At the r2SCAN+rVV10 level, Sn2Sb2Te5 in P-3m1 shows a N(EF) of 0.072 per eV per atom.
According to DFT-r2SCAN, MgPt₄ in #87 has a N(EF) of 0.94 per eV per atom.
According to DFT-r2SCAN, CaCu5-type YFe5 in P6/mmm has a N(EF) of 0.81 per eV per atom.
At the DFT-r2SCAN level, Ti3NbAl3 in P63/m shows a N(EF) of 0.43 per eV per atom.
At the DFT-r2SCAN level, NiMnPdS4 in Imma shows a N(EF) of 0.39 per eV per atom.